Simulation summary

At the DFT-r2SCAN level, MnNi₃Se₄ [P-43m] shows a minimum Ni–Se interatomic distance of 2.34 Å and a minimum Mn–Se interatomic distance of 2.38 Å.
According to DFT-r2SCAN, GaZn₃Sc₃ [Imm2] has a minimum Zn–Ga interatomic distance of 2.47 Å, a smallest zinc–zinc separation d_min of 2.51 Å, a minimum Sc–Zn interatomic distance of 2.86 Å and a minimum Sc–Ga interatomic distance of 2.90 Å.
According to DFT-r2SCAN, Co₄HfP₂ [P4₂/mnm] has a minimum Co–P interatomic distance of 2.21 Å and a minimum Hf–P interatomic distance of 2.70 Å.
At the r2SCAN+rVV10 level, C14H13BrHgI2N4 [P-1] shows a minimum C–H interatomic distance of 1.08 Å, a minimum C–N interatomic distance of 1.32 Å, a smallest carbon–carbon separation d_min of 1.37 Å, a minimum C–Br interatomic distance of 1.90 Å, a minimum Hg–N interatomic distance of 2.32 Å and a minimum Hg–I interatomic distance of 2.73 Å.